Simulation summary

double perovskite Sr₂YbRuO₆ by r2SCAN shifted to the HSE06 gap -> RI (long-wavelength limit) 2.23, electronic contribution to the dielectric constant 4.95, refractive index at 589 nm 2.36, Δn (long-wavelength limit) 0.018, 589 nm birefringence 0.029, lowest photon energy with direct absorption coefficient α_dir ≥ 1 μm⁻¹ 2.75 eV
PbZn₂CdSe₂Te₂ (Cm) by PET-OMat-S (machine-learned potential) (remark: doubtful: this method may have relaxed the cell to another structure than the given one) -> wavenumber of the lowest-lying optical phonon at the Brillouin zone centre (negative if imaginary) 21.31 1/cm
CaLaIn2 (P4/mmm) by r²SCAN -> formation energy from the elements -0.61 eV per atom
Y2(SO4)3 (R-3c) by r²SCAN -> high-frequency dielectric constant ε∞ (r2SCAN) 2.32
In₈Bi₃ (C2/m) by r2SCAN+rVV10 -> elastic tensor component C11 51.3 GPa, elastic tensor component C12 39.3 GPa, elastic tensor component C13 34.8 GPa, elastic tensor component C22 44.8 GPa, elastic tensor component C23 40.8 GPa, elastic tensor component C33 57.0 GPa
Pb₂OF₂ (P4₂/nmc), hole transport by r2SCAN + SOC -> (S²σ/τ)_max at T = 300 K 15 ×10¹⁰ W/(m K² s), (S²σ/τ)_max at T = 600 K 19 ×10¹⁰ W/(m K² s), (S²σ/τ)_max at T = 900 K 20 ×10¹⁰ W/(m K² s)
Ru₂OF₅ (P3₁21) by r²SCAN -> elastic tensor component C11 99.3 GPa, elastic tensor component C12 10.3 GPa, elastic tensor component C13 52.2 GPa, elastic tensor component C33 124 GPa, elastic tensor component C44 69.9 GPa, elastic tensor component C14 -33.1 GPa
Ta3Rh (Pm-3n) by r²SCAN -> σ_abs/V for a small spherical nanoparticle in water at λ = 400–700 nm 9.1 μm²/μm³, σ_abs/V for a small spherical nanoparticle in water at λ = 700–1350 nm 3.0 μm²/μm³
CoNi₂ (I4/mmm) by r²SCAN -> imaginary part of the interband dielectric function at 0.5 eV 67, imaginary part of the interband dielectric function at 0.75 eV 52, imaginary part of the interband dielectric function at 1 eV 35, imaginary part of the interband dielectric function at 1.25 eV 26, imaginary part of the interband dielectric function at 1.5 eV 25, imaginary part of the interband dielectric function at 2 eV 23
CuMn2SnCl8 (P2/m) by r2SCAN+U -> site-projected magnetic moment of Cu -0.50 Bohr magnetons, site-projected magnetic moment of Mn 4.45 Bohr magnetons
La₂Al₃Ge (R3̄m) by r²SCAN -> mean atomic volume 22.1 A^3/atom
Na2Ti2As2O (I4/mmm) by r²SCAN -> root mean square atomic displacement (Na, ∥ c, 298 K) 0.123 Å, 298 K rms displacement ⟨u_⊥c²⟩^(1/2) of sodium atoms 0.129 Å, root mean square atomic displacement (Ti, ∥ c, 298 K) 0.093 Å, 298 K rms displacement ⟨u_⊥c²⟩^(1/2) of titanium atoms 0.079 Å, root mean square atomic displacement (As, ∥ c, 298 K) 0.084 Å, 298 K rms displacement ⟨u_⊥c²⟩^(1/2) of arsenic atoms 0.085 Å
GaV₂Cl₆ (C2/m) by r2SCAN+U+rVV10 -> CBM effective mass 4.90 mₑ
BaSrTe2 (R-3m), at 300 K by r2SCAN+rVV10 -> frequency at 50% cumulative lattice thermal conductivity 53 1/cm, frequency at 90% cumulative lattice thermal conductivity 90 1/cm
CeMnH₅ (Cmcm) by r²SCAN -> L* value 56, a* -3, CIE 1976 b* coordinate -3, chroma C* 5
tetragonal dizinc titanate by r²SCAN -> CBM effective mass 2.00 mₑ
Zr₂FeCo (P4/mmm) by r²SCAN -> unscreened intraband plasma energy 4.93 eV, minimum Drude plasma frequency over polarization directions 4.74 eV, lowest plasmon energy ħω_pl 16.53 eV, solar absorptance at zero transmittance 46 %, VLT (10 nm film) 22 %, width of the hyperbolic region 0.00 eV
epsilon-Ag₃Sn (Pmmn), +1.5% uniaxial deformation along [010], cell otherwise fixed by r²SCAN -> average nearest-neighbour interatomic distance 2.962 Å, minimum first-shell coordination distance d_min of Ag 2.952 Å, largest Ag–ligand distance in the first coordination shell 3.057 Å
Mg₂ZnS₃ (Cc), sulfur monovacancy (VS), 4a site at x = 0.38, y = 0.08, z = 0.13, growth conditions giving the lowest defect formation energy by r2SCAN with HSE06 band edges -> formation energy at the VBM for charge state +2 -1.87 eV, formation energy at the VBM for charge state +1 0.44 eV, formation energy at the VBM for charge state 0 2.52 eV, formation energy at the VBM for charge state -1 6.25 eV, formation energy at the VBM for charge state -2 10.22 eV
iron palladium (FePd) (I4₁/amd), (001) plane strained biaxially by -0.5% by MEAM (force field) -> wavenumber of the lowest-lying optical phonon at the Brillouin zone centre (negative if imaginary) 134.9 1/cm
AgNiF₆ (R3̄) by r2SCAN+U -> Ag RMS displacement per axis at 298 K 0.086 Å, Ni RMS displacement per axis at 298 K 0.085 Å, F RMS displacement per axis at 298 K 0.119 Å
Sc₄C₂BiS (P6̄m2) by r²SCAN -> imaginary part of the interband dielectric function at 3 eV 9.4, imaginary part of the interband dielectric function at 5 eV 7.8
C₁₅H₁₇N₅O₂ (P1̄) by r2SCAN+rVV10 -> dNN(C–H) 1.08 Å, dNN(C–O) 1.22 Å, smallest nitrogen–nitrogen separation d_min 1.30 Å, dNN(C–N) 1.31 Å, smallest carbon–carbon separation d_min 1.38 Å
K₂MgPd₂O₆ (C2/m) by r²SCAN -> me* (19° from [101̄]) 1.4 mₑ, me*[010] 1.9 mₑ, me* (8° from [101]) 8.1 mₑ